DFT results

GdPPd (space group P6_3/mmc)
functional: DFT (r2SCAN)
net spin moment: 2.36 Bohr magnetons per atom

MgCo3MnO8 (space group C2), at 300 K
functional: r2SCAN+U
median phonon MFP for thermal transport: 43 nm
median phonon group velocity (heat-carrying modes): 4.9 km/s
median heat-carrier lifetime: 8.9 ps

Co2FeIr (space group P4/mmm)
functional: DFT (r2SCAN)
reflection dip wavelength λ_dip: 500 nm
reflectance at the local minimum of the reflection spectrum: 51 %

RhTi4Zn (space group P4/mmm)
functional: DFT (r2SCAN)
L* value: 82
color coordinate a*: -2
CIE 1976 b* coordinate: 7
chroma C*: 8

ordered Sn0.625Ge0.375O (space group P4mm), (001) in-plane biaxial strain of +1.2%
functional: rev-vdW-DF2
unit-cell parameter a: 3.801 Å
unit cell dimension c: 18.57 Å
density: 5.813 g/cm3
mean nearest-neighbour (NN) spacing: 2.177 Å
shortest Sn nearest-neighbour distance: 2.231 Å
maximum first-shell bond length around tin: 2.241 Å

CsRbOsO4 (space group I-4), (100) surface, 6.6 Å film
functional: mBEEF
surface IP: 3.70 eV

ErHoO2S (space group P3m1)
functional: hybrid DFT (HSE06)
remark: 4f levels left out
calculated band gap: 4.14 eV

AuPa2Zn3 (space group Fmmm)
functional: DFT (r2SCAN)
density: 12.15 g/cm3
signed distance to the hull of all other phases (positive above): 8 meV atom⁻¹
cohesive energy per atom: 3.64 eV/atom
D(EF): 0.87 per eV per atom

Ag2HgSiTe2Se2 (space group C2), holes
functional: r2SCAN+SOC
remark: The undoped crystal's own electrons and holes change the coefficient by 10 μV/K or more up to 10¹⁸ per cm³ at 600 K and up to 10¹⁹ at 900 K, and the second set's often at heavier doping and lower temperature too. Those values, of which some even have their sign reversed, hang on the gap, and on giving electrons and holes the same relaxation time. r2SCAN usually makes a gap too narrow. HSE06 gives these bands a gap of 0.88 eV
maximum S²σ/τ at 300 K: 15 ×10¹⁰ W/(m K² s)
maximum S²σ/τ at 600 K: 36 ×10¹⁰ W/(m K² s)
maximum S²σ/τ at 900 K: 49 ×10¹⁰ W/(m K² s)

MoPt2 (space group Cmcm), W on the Mo site, 1 out of 12
functional: DFT (LDA)
N(E) within ~0.4 eV of EF: 0.587 states/eV per atom

Cu9Mn3P7Pr2 (space group P-6)
functional: DFT (r2SCAN)
DOS at the Fermi level: 0.090 per eV per atom

spinel CdCr2O4 (space group Fd-3m)
functional: RPBE
remark: in its own antiferromagnetic order
net spin moment: 0.00 Bohr magnetons per atom

Cr3FeV4 (space group C2)
functional: hybrid DFT (HSE06)
ΔHf: 0.38 eV/atom

O8ScTi3 (space group P-1)
functional: r2SCAN+U
rigidity modulus: 49 GPa
Young's modulus E: 134 GPa

Al3Cu6La2Pd (space group P2/m)
functional: DFT (r2SCAN)
400–700 nm absorption cross section per volume of a sphere in water in the small-particle limit: 22 μm²/μm³
700–1350 nm absorption cross section per volume of a sphere in water in the small-particle limit: 4.8 μm²/μm³

cubic Li(100) grown on cubic CdO(100)
functional: r2SCAN+rVV10
remark: this method failed a lab check: work of separation
W_sep: 1.95 J m⁻²

Co2Ga9La (space group P6/mmm)
functional: DFT (r2SCAN)
Drude plasma frequency: 2.15 eV
root-mean-square Fermi velocity: 3.13 ×10⁵ m/s
ρ0λ product: 40.0 ×10⁻¹⁶ Ω m²
minimum plasma frequency: 2.05 eV
Drude plasma energy (maximum over directions): 2.19 eV
ρλ product along the best axis: 38.3 ×10⁻¹⁶ Ω m²

BaFeN2 (space group Cmce)
functional: DFT (r2SCAN)
constant-volume specific heat (Cv, 298 K): 0.362 J/(g K)

CH10AlFN2O6P2 (space group Cmcm), S on the F site, assuming phase equilibrium with the bulk decomposition products
functional: r2SCAN+rVV10 with HSE06 band edges
formation energy E_f of the defect with charge +1 for a Fermi level at the top of the valence band: 1.22 eV
formation energy E_f of the defect with charge 0 for a Fermi level at the top of the valence band: 3.25 eV
formation energy E_f of the defect with charge -1 for a Fermi level at the top of the valence band: 6.90 eV

cubic K(110) grown on cubic K2Pt(111), lattice match 2
functional: r2SCAN+rVV10
remark: this method failed a lab check: work of separation
W_sep: 0.266 J m⁻²

Ba4HfS6 (space group R-3c)
functional: r2SCAN+rVV10
mean Bader charge on barium atoms: 1.48 e
mean Bader charge on hafnium atoms: 2.24 e
mean Bader charge on sulfur atoms: -1.36 e

HfZrGe2O8 (space group I-4m2)
functional: DFT (r2SCAN)
electron–LO-phonon coupling constant αe: 1.82
electron-polaron binding energy Eb: 135 meV
conduction-band polaron mass: 0.78 m0
valence-band Fröhlich constant: 4.32
hole-polaron binding energy Eb: 332 meV
mean polar LO phonon energy: 72 meV

RbCdCl3 (space group P63/mmc), +1.5% biaxial strain in the (10-10) plane, other dimensions held
functional: hybrid DFT (HSE06)
min. optical phonon freq. at Γ (imag. as negative): -30.49 cm^-1

LiTaIr2 (space group Fm-3m)
functional: DFT (r2SCAN)
shortest Li–Ir bond length: 2.65 Å
shortest Ta–Ir bond length: 2.65 Å